First-principles data

With r2SCAN+rVV10 with HSE06 band edges, we obtain for R-3c Ga2O3(10-11) on Cmce Bi2TeO6(110) a ΔEv (film relative to the substrate) of -0.901 eV and a ΔEc (film relative to the substrate) of 0.767 eV. Calculations on Mn2SnS4 (No. 74) with r2SCAN yield a spin polarization of the density of states at the Fermi level of 92 %.